DFT results

Crystal & Space group & Functional & Remark & E_f [eV/atom] & observed \\
\hline
PdV2Se6 & C2/m & r²SCAN+D3(BJ) & - & -0.61 & - \\
ZnSiSe & P3m1 & HSE & - & 0.12 & - \\
YSnGe & P6_3/mmc & RPA@r²SCAN & - & -0.36 & - \\
Cd2Sn7 & P-43m & r²SCAN+rVV10 & - & 0.12 & - \\
Cu2HgSnTe3Se & Cm & HSEsol & - & -0.28 & - \\
MgAlVO4 & Imma & r²SCAN+U & - & -3.00 & - \\
EuGeTeO6 & P312 & r²SCAN & - & -1.95 & - \\
Ba3ZrO5 & C2/c & r²SCAN & - & -3.23 & - \\
Ni2B & I4/mcm & PBE0 & - & -0.20 & formation enthalpy = -63.8 kJ/mol, or -0.22 eV/atom (tetragonal, 298 K) \\
NbAl5 & Cm & GAM & - & -0.15 & - \\
ordered Sn0.5Si0.5O2 & Pnma & r²SCAN+rVV10 & - & -2.39 & - \\
Sc3Al2B2 & Cmmm & r²SCAN & - & -0.64 & - \\
Cs2VBr5Cl & Fmm2 & r²SCAN+U+rVV10 & - & -1.51 & - \\
Mn2Fe2Co & R3m & SevenNet-l3i5 (machine-learned potential) & - & 0.02 & - \\
Ba2Nb7O10 & I4/mmm & r²SCAN & - & -2.55 & - \\
KBaGdMo3O12 & C2 & r²SCAN & - & -2.67 & - \\
Hg2Mn2STe3 & Pmmm & optB88-vdW & doubtful: it includes the strain energy of another functional's geometry & 0.00 & - \\
HgMnTeO6 & P321 & r²SCAN+U & - & -1.19 & - \\
SrIr2Si2 & I4/mmm & OFR2 & - & -0.90 & - \\
Sr4In2Au6Sn3Ge5 & Fmm2 & PET-OMAD-S (machine-learned potential) & - & -0.51 & - \\
AuAgCl6 & R-3 & GGA-PBEsol & - & -0.26 & - \\
AgBiCr4O14 & I4 & r²SCAN & - & -1.60 & - \\
monoclinic KClO3 & P2_1/m & RPBE & - & -0.61 & formation enthalpy = -397.73 kJ/mol (298.15 K) \\
In3GaP2Sb2 & Cm & r²SCAN & - & -0.26 & - \\